formula & space group & case & functional & remark & result \\
\hline
In$_{3}$PaSn$_{2}$Te$_{6}$ & C2/m & - & r²SCAN+rVV10 & - & field gradient Vzz (Sn) -2.14 ×10²¹ V/m²; field gradient's asymmetry (Sn) 0.40 \\
Mg$_{13}$Ag$_{3}$ & P-6m2 & - & r²SCAN & - & nearest neighbours (Mg–Ag) 2.97 Å; nearest neighbours (Mg–Mg) 2.99 Å \\
half-Heusler NbCoGe & - & at 600 K & r²SCAN & - & lattice thermal conductivity 18 W/(m K); isotopically pure lattice thermal conductivity 19 W/(m K); lattice thermal conductivity in 100 nm grains 13 W/(m K); lattice thermal diffusivity 6.8 mm²/s; isochoric heat capacity 2.66 MJ/(m³ K); heat capacity weighted anharmonic linewidth percent of frequency 0.74 \\
CaPdBN & P4/nmm & - & r²SCAN+SOC & The undoped crystal's own electrons and holes change the coefficient by 10 μV/K or more up to 10²⁰ per cm³ at 300 K, up to 10²¹ at 600 K and up to 10²¹ at 900 K, and the second set's often at heavier doping and lower temperature too. Those values, of which some even have their sign reversed, hang on the overlap, and on giving electrons and holes the same relaxation time. r2SCAN can close a real gap. HSE06 gives these bands no gap & undoped Seebeck coefficient (a, 300 K) 4 μV/K; undoped Seebeck coefficient (a, 600 K) 2 μV/K; undoped Seebeck coefficient (a, 900 K) 4 μV/K; undoped Seebeck coefficient (c, 300 K) -73 μV/K; undoped Seebeck coefficient (c, 600 K) -112 μV/K; undoped Seebeck coefficient (c, 900 K) -136 μV/K \\
HgIn$_{4}$Sb$_{4}$S & R3m & - & PET-OMat-S (machine-learned potential) & - & volume 34.9 Å³/atom \\
Ac2MnScO6 & P4/mmm & - & r²SCAN+U & - & permittivity at 633 nm (ε1) 3.4; permittivity at 633 nm (ε2) 0.31 \\
Y2Sc4Ga3N3 & C2/c & - & r²SCAN & - & volume 16.4 Å³/atom \\
C$_{13}$H$_{11}$NO$_{4}$ & P-1 & - & HSE & - & theoretical least direct gap 2.99 eV; theoretical band gap with spin-orbit coupling 2.94 eV \\